Calculated properties

zinc-doped GaSe with a dopant concentration of 10^17.5 cm⁻³, grown at 900 °C and anion share 0.7 / r2SCAN / log10 of the holes per cm³ 16.94 / acceptor level 0.149 eV / log10 of the solubility per cm³ 18.84 / supersaturation -0.489 eV
MoBe3 in #166 / PBE / formation energy -0.2 eV/atom